We ran SG4 on an As_Si center in Pt₅PbSi (P4/mmm) (substitution level 1/4) and found that its substitution energy is 1.80 eV.

We ran DFT-HSE06 on Ga substituting for B in BSi2P (I-42d) (1 in 10) and found that its substitution energy is 1.42 eV.

We ran DFT-r2SCAN on Ta substituting for Hf in HfZr4Zn5 (P4/mmm) (1 in 4) and found that its substitution energy is 0.92 eV.

We ran DFT-HSE06 on a Zr_Ti center in Hf₅TiN₆ (P6̄m2) (substitution level 1/4) and found that its substitution energy is -0.47 eV.